Computed values

ZnMnSi2O6 (No. 15) by r2SCAN+U => E_form -2.6 eV atom⁻¹
SrZn6 (No. 62) by r2SCAN => E_form -0.2 eV atom⁻¹
Heusler Pd2HfAl by PBE0 => E_form -1.0 eV atom⁻¹
Hg4Zn5CdS6Te4 (No. 8) by r2SCAN+SOC (remark: doubtful: it includes the strain energy of another functional's geometry) => E_form -0.5 eV atom⁻¹
CuGa5 (No. 140) by r2SCAN => E_form 0.0 eV atom⁻¹
Cd4MgBeS2Se4 (No. 8) by r2SCAN => E_form -0.9 eV atom⁻¹
In4BAs3Sb2 (No. 8) by PET-MAD-S 1.6+D3(BJ) (machine-learned potential) => E_form -0.1 eV atom⁻¹
Ag2BiSbTe4 (No. 10) by r2SCAN+rVV10 => E_form -0.1 eV atom⁻¹
Ba6S5 (No. 12) by revTPSS (remark: doubtful: it includes the strain energy of another functional's geometry) => E_form -2.0 eV atom⁻¹
LiAlS2 (I-42d) by r2SCAN => E_form -1.5 eV atom⁻¹
Na5CoSeO2 (No. 123) by r2SCAN => E_form -1.3 eV atom⁻¹
Y5RhGa2 (No. 55) by r2SCAN => E_form -0.6 eV atom⁻¹
YCu2Al (No. 166) by optB88-vdW => E_form -0.4 eV atom⁻¹
Sc2Ti7Mo3N15 (No. 36), spin polarization neglected by r2SCAN => E_form -1.5 eV atom⁻¹
FeP4 (P21/c) by r2SCAN => E_form -0.3 eV atom⁻¹
MgCrO4 (P21/c) by HSE06 => E_form -1.9 eV atom⁻¹; vs observed: MgCrO4 (phase not stated): formation enthalpy -1342.8 kJ/mol (298 K)